| Formula | Space group | Functional | Remark | Result |
|---|---|---|---|---|
| Yb4Mg3H14 | P-62m | r2SCAN + spin-orbit coupling | The undoped crystal's own electrons and holes change the coefficient by 10 μV/K or more up to 10¹⁹ per cm³ at 300 K, up to 10²¹ at 600 K and up to 10²¹ at 900 K, and the second set's often at heavier doping and lower temperature too. Those values, of which some even have their sign reversed, hang on the gap, and on giving electrons and holes the same relaxation time. r2SCAN usually makes a gap too narrow. HSE06 gives these bands a gap of 1.83 eV; The holes are so heavy that they may hop rather than move in bands, which the calculation assumes | thermopower of the undoped material at 300 K assuming DOS-proportional scattering -651 μV K⁻¹; thermopower of the undoped material at 600 K assuming DOS-proportional scattering -295 μV K⁻¹; thermopower of the undoped material at 900 K assuming DOS-proportional scattering -180 μV K⁻¹ |
| BaSrMgP2 | Cmc21 | HSE06 + spin-orbit coupling | - | thermopower of the undoped material at 900 K assuming DOS-proportional scattering -801 μV K⁻¹ |
| MgBa₂AsP | Cmc2₁, No. 36 | HSE06 + spin-orbit coupling | - | thermopower of the undoped material at 900 K assuming DOS-proportional scattering -740 μV K⁻¹ |
| Heusler AlNbRu₂ | - | r2SCAN + spin-orbit coupling | The undoped crystal's own electrons and holes change the coefficient by 10 μV/K or more up to 10²⁰ per cm³ at 300 K, up to 10²⁰ at 600 K and up to 10²⁰ at 900 K, and the second set's often at heavier doping and lower temperature too. Those values hang on the overlap, and on giving electrons and holes the same relaxation time. HSE06 gives these bands a gap of 0.19 eV | thermopower of the undoped material at 300 K assuming DOS-proportional scattering -6 μV K⁻¹; thermopower of the undoped material at 600 K assuming DOS-proportional scattering -13 μV K⁻¹; thermopower of the undoped material at 900 K assuming DOS-proportional scattering -18 μV K⁻¹ |